DFT results

At the HSE06 level, Pb4Sn2SeSTe4 (C2, #5) shows a unit cell volume of 763.7 Å³ and a number of formula units Z of 2. According to r2SCAN, FeB-type YPt has a unit cell volume of 176.5 Å³, a number of atoms in the cell of 8 and a volume per atom of 22.06 Å³. At the LDA level, Al4PAs2Sb (P-4m2, #115) shows a unit cell volume of 185.2 Å³ and a number of formula units Z of 1. At the HSE06+D3 level, TlTmTe2 (R-3m, #166) shows a unit cell volume (hexagonal axes) of 381.8 Å³, a number of formula units Z of 3 and a volume per atom of 31.82 Å³. At the vdW-DF-cx level, YIr2Zn3 (P6/mmm, #191) shows a unit cell volume of 98.79 Å³ and a number of atoms in the cell of 6. According to r2SCAN, Zr6CO2 (P-31m) has a unit cell volume (Z = 1) of 146.3 Å³. At the r2SCAN level, AgBSe2 (I-42d, #122) shows a unit cell volume (Z = 4) of 305.8 Å³. At the r2SCAN level, Ni8Si (I4/mmm, #139) shows a unit cell volume (Z = 2) of 187.7 Å³ and a volume per atom of 10.43 Å³. According to PBEsol+D3(BJ), Ga4P3As (P-43m, #215) has a unit cell volume (8 atoms) of 165.3 Å³ and a volume per atom of 20.66 Å³. At the r2SCAN level, NdCrS3 (Pnma, #62) shows a unit cell volume (Z = 4) of 384.0 Å³. According to r2SCAN, MgPt7As2 (I4/mmm, #139) has a unit cell volume of 325.4 Å³ and a number of formula units Z of 2. According to PET-OMAD-S (machine-learned potential), Hf2PdCu (P4/mmm) has a unit cell volume of 67.99 Å³ and a number of formula units Z of 1. At the HSE06 level, Ba2ZnMoO6 (P-3m1, #164) shows a unit cell volume of 149.1 Å³ and a number of formula units Z of 1. According to PBEsol, YScZr6Cu4 (Pmm2, #25) (remark: doubtful: it relaxed to a cell whose proportions differ from the given one's by over 8%) has a unit cell volume of 230.1 Å³ and a number of atoms in the cell of 12. At the r2SCAN+rVV10 level, NaYMgSe3 (R3m, #160) shows a unit cell volume (hexagonal axes) of 460.3 Å³, a number of formula units Z of 3 and a volume per atom of 25.57 Å³. According to PET-OMAD-S (machine-learned potential), B2 RhGa (Pm-3m) has a unit cell volume (Z = 1) of 26.67 Å³ and a volume per atom of 13.34 Å³. According to PET-OMat-S+D3(BJ) (machine-learned potential), As4TeSe3Cl4 (P1, #1) has a unit cell volume of 300.4 Å³ and a number of formula units Z of 1. At the r2SCANh level, LiAlSiS4 (P222, #16) shows a unit cell volume of 430.1 Å³ and a number of atoms in the cell of 21. At the r2SCAN level, MgAg4Al (Amm2, #38) shows a unit cell volume (Z = 2) of 204.2 Å³. At the PBE level, YCuCoP2 (I-4m2, #119) shows a unit cell volume (10 atoms) of 144.7 Å³. At the r2SCAN level, MgBeNH (P3m1, #156) shows a unit cell volume of 33.40 Å³, a number of formula units Z of 1 and a volume per atom of 8.350 Å³. At the r2SCAN level, Fe2Ni5Si (P4/mmm, #123) shows a unit cell volume (8 atoms) of 86.72 Å³ and a volume per atom of 10.84 Å³. According to r2SCAN+U+rVV10, NiMn5Br12 (C2/m, #12) has a unit cell volume of 949.0 Å³ and a number of formula units Z of 2. According to r2SCAN+U+rVV10, FeScSb2O6 (Pc) has a unit cell volume of 1115 Å³ and a number of atoms in the cell of 80. According to r2SCAN, La3N2S (P-3m1, #164) has a unit cell volume of 124.4 Å³ and a number of atoms in the cell of 6. According to r2SCAN, Ni5AuIn2 (I4/mmm) has a unit cell volume of 217.2 Å³ and a number of atoms in the cell of 16. According to SevenNet-0 (machine-learned potential), Ru2NiCu2 (Immm, #71) (remark: doubtful: it relaxed to a cell whose proportions differ from the given one's by over 8%) has a unit cell volume of 125.4 Å³, a number of atoms in the cell of 10 and a volume per atom of 12.54 Å³. At the WC level, NbCu2 (P6/mmm, #191) shows a unit cell volume of 39.90 Å³ and a number of atoms in the cell of 3. At the r2SCAN level, Hg2V2O7 (C2/m, #12) shows a unit cell volume of 325.3 Å³ and a number of atoms in the cell of 22. At the r2SCAN level, La4AuTe3 (Cmmm, #65) shows a unit cell volume (Z = 2) of 535.7 Å³. At the PBE level, β-USi2 (P6/mmm, #191) shows a unit cell volume (Z = 1) of 54.06 Å³. According to r2SCAN+D4, Bi2OSI2 (P-4m2, #115) has a unit cell volume (Z = 1) of 165.8 Å³.